Computed values

compound & symmetry & functional & result \\
\hline
Fe7Ni5 & Cmmm, No. 65 & r2SCAN & N_3d(E_F) of Fe in states/(eV·Fe atom) 0.58; N_3d(E_F) of Ni in states/(eV·Ni atom) 0.59 \\
ZrIrP & P21/m & r2SCAN & N_4d(E_F) of Zr in states/(eV·Zr atom) 0.45; N_5d(E_F) of Ir in states/(eV·Ir atom) 0.24; N_3p(E_F) of P in states/(eV·P atom) 0.068 \\
Ru2VGa & P4/mmm, No. 123 & r2SCAN & N_4d(E_F) of Ru in states/(eV·Ru atom) 0.28; N_3d(E_F) of V in states/(eV·V atom) 1.16; N_4s(E_F) of Ga in states/(eV·Ga atom) 0.019; N_4p(E_F) of Ga in states/(eV·Ga atom) 0.046 \\
LaMg2Ga6 & Immm, No. 71 & r2SCAN & N_5d(E_F) of La in states/(eV·La atom) 0.58; N_4f(E_F) of La in states/(eV·La atom) 0.11; N_4s(E_F) of Ga in states/(eV·Ga atom) 0.030; N_4p(E_F) of Ga in states/(eV·Ga atom) 0.30 \\
NiPdVSe4 & Imma, No. 74 & r2SCAN & N_3d(E_F) of Ni in states/(eV·Ni atom) 0.27; N_4d(E_F) of Pd in states/(eV·Pd atom) 0.44; N_3d(E_F) of V in states/(eV·V atom) 0.79; N_4p(E_F) of Se in states/(eV·Se atom) 0.31 \\
TiPd2Pt & P4/mmm & r2SCAN & N_3d(E_F) of Ti in states/(eV·Ti atom) 0.61; N_4d(E_F) of Pd in states/(eV·Pd atom) 0.058; N_5d(E_F) of Pt in states/(eV·Pt atom) 0.052 \\
Zr2Mn2In & Cmmm, No. 65 & r2SCAN & N_4d(E_F) of Zr in states/(eV·Zr atom) 1.08; N_3d(E_F) of Mn in states/(eV·Mn atom) 0.55; N_5s(E_F) of In in states/(eV·In atom) 0.062; N_5p(E_F) of In in states/(eV·In atom) 0.33 \\
La2Ni3IrGe4 & P4mm, No. 99 & r2SCAN & N_5d(E_F) of La in states/(eV·La atom) 0.66; N_4f(E_F) of La in states/(eV·La atom) 0.078; N_3d(E_F) of Ni in states/(eV·Ni atom) 0.66; N_5d(E_F) of Ir in states/(eV·Ir atom) 0.42; N_4s(E_F) of Ge in states/(eV·Ge atom) 0.037; N_4p(E_F) of Ge in states/(eV·Ge atom) 0.39 \\